DFT results

Q: What does rVV10 give for In2GaTeSe2 (space group P3m1)?
A: The lowest optical phonon frequency at Γ (imaginary shown as negative) is 14.43 cm^-1.

Task: estimate the r²SCAN+U result for FeAlTiO5 (space group Cmc21).
Answer: highest lattice vibrational frequency 869 cm^-1, highest Γ-point LO phonon wavenumber 869 cm^-1, average phonon frequency 413 cm^-1, Debye temperature θD from the average phonon frequency 792 K, largest phonon DOS gap 0 cm^-1 and ZPE 76.8 meV atom⁻¹

Task: estimate the DFT-HSE06 result for a pair made of an interstitial H atom and a Ga antisite on the Sb site in cubic gallium antimonide (remark: Ga_Sb(0) may not be converged).
Answer: pair binding energy (EF at the VBM, positive = bound) 1.10 eV and pair binding energy (neutral pair from neutral constituents, positive = bound) 1.85 eV

Q: What does DFT-r2SCAN give for Nb31C32 (space group Pm-3m)?
A: The magnetization M is 0.00 μB/atom.

Task: estimate the DFT-r2SCAN result for Rh4ScZnZr2 (space group R-3m) (under biaxial strain of +1.5% in the (11-20) plane).
Answer: density of states N(E) averaged over approximately EF ± 0.2 eV 0.567 states/eV per atom, total energy per atom referenced to zero strain 3.980 meV atom⁻¹ and average in-plane stress (tensile positive) 2.692 GPa

Q: What does DFT-r2SCAN give for substitutional Fe on the Co site in AlCoCu6 (space group Pmmm) (1/4 substitution)?
A: The density of states N(E) averaged over approximately EF ± 0.4 eV is 0.372 states/eV per atom, the spin polarization near EF is -5.59 %, the total spin moment ms of the cell is 1.086 Bohr magnetons and the maximum spin magnetic moment on a single atom is 3.076 Bohr magnetons.

Q: What does PBEsol with the coupling to phonons give for NaCl-type scandium monoselenide?
A: The γ is 5.32 mJ/(mol K²).

Task: estimate the r²SCAN + spin-orbit coupling result for free holes in antimony selenide (Sb2Se3) (space group C2/m) (remark: The undoped crystal's own electrons and holes change the coefficient by 10 μV/K or more up to 10¹⁸ per cm³ at 600 K and up to 10¹⁹ at 900 K, and the second set's often at heavier doping and lower temperature too. Those values, of which some even have their sign reversed, hang on the gap, and on giving electrons and holes the same relaxation time. r2SCAN usually makes a gap too narrow. HSE06 gives these bands a gap of 0.75 eV).
Answer: peak relaxation-time-normalized power factor at 600 K 41 ×10¹⁰ W/(m K² s) and peak relaxation-time-normalized power factor at 900 K 58 ×10¹⁰ W/(m K² s)